DFT results

When Al2Co2Ge (P-3m1, trigonal) is calculated with PBEsol+DMFT, the electronic heat capacity coefficient γ is 9.040 mJ/(mol K²).

When PbIn3Ru2 (Fmmm, orthorhombic) is calculated with PBEsol+DMFT, the electronic heat capacity coefficient γ is 8.448 mJ/(mol K²).

We ran PBEsol+DMFT on Cu2OSe (Cc, monoclinic) and found that its electronic heat capacity coefficient γ is 3.028 mJ/(mol K²).

We ran PBEsol+DMFT on Al4Ni2Fe (I4/mmm, tetragonal) and found that its electronic heat capacity coefficient γ is 20.195 mJ/(mol K²).

We ran PBEsol+DMFT on CrRu2Rh6 (C2/m) and found that its electronic heat capacity coefficient γ is 29.547 mJ/(mol K²).

When Ti2CrCoPt2Al2 (Pmmm) (-0.75% uniaxial strain along [100]) is calculated with PBEsol+DMFT, the electronic heat capacity coefficient γ is 16.160 mJ/(mol K²).

We ran PBEsol+DMFT on Ni5Co3 (P2/m, monoclinic) and found that its electronic heat capacity coefficient γ is 163.68 mJ/(mol K²).

We ran PBEsol+DMFT on RhPd4Zn5 (P4/mmm) (+2% uniaxial strain along [001]) and found that its electronic heat capacity coefficient γ is 7.29 mJ/(mol K²).

When Ni5Co (Cmmm, orthorhombic) is calculated with PBEsol+DMFT, the electronic heat capacity coefficient γ is 144.72 mJ/(mol K²).

We ran PBEsol+DMFT on ScRu3B2 (P6/mmm) and found that its electronic heat capacity coefficient γ is 9.390 mJ/(mol K²).

We ran PBEsol+DMFT on α-Ti and found that its electronic heat capacity coefficient γ is 2.717 mJ/(mol K²). Experiment gives Ti (P63/mmc) a Sommerfeld coefficient of 3.34 mJ/(mol K²) (low-temperature calorimetry).

When CrC (Cmcm, orthorhombic) (on the lattice of CrB) is calculated with PBEsol+DMFT, the electronic heat capacity coefficient γ is 5.024 mJ/(mol K²).

We ran PBEsol+DMFT on the SnTiZr(001) surface (I4/mmm, tetragonal) (7.8 Å film) and found that its electronic heat capacity coefficient γ is 18.333 mJ/(mol K²).

When AlCu2Ni (P4/mmm, tetragonal) is calculated with PBEsol+DMFT, the electronic heat capacity coefficient γ is 5.396 mJ/(mol K²).

When Co2N (Pnnm, orthorhombic) (+1.8% shear strain between [010] and [100]) is calculated with PBEsol+DMFT, the electronic heat capacity coefficient γ is 14.631 mJ/(mol K²).

When PdPtHf4 (P4/mmm, tetragonal) is calculated with PBEsol+DMFT, the electronic heat capacity coefficient γ is 7.962 mJ/(mol K²).